DFT results

r2SCAN+rVV10 gives amorphous As24Sb21Ge9Se46 (remark: a learned potential made the glass) a high-frequency dielectric constant of 10.4 and a static permittivity εs of 18.4.

r2SCAN+rVV10 predicts that B/Zn-doped SiO₂ glass (7 cation % B and 7 cation % Zn) (remark: a learned potential made the glass; the cells have voids) has a high-frequency dielectric constant of 2.24 and a static permittivity εs of 4.45.

r2SCAN+rVV10 gives amorphous Ge36Te39S25 (remark: a learned potential made the glass) a high-frequency dielectric constant of 11.1 and a static permittivity εs of 21.3.

r2SCAN+rVV10 gives In-Ga-W-O glass (cation ratio In:Ga:W = 50:31:19) (remark: a learned potential made the glass) a high-frequency dielectric constant of 4.10 and a static permittivity εs of 15.0.